Formula	Symmetry	Method	Average distance from Ag to its 12 nearest neighbors [Å]	Average distance from Ru to its 12 nearest neighbors [Å]
Co4AgRuAl4	P2/m, no. 10	PBEsol	2.713	2.684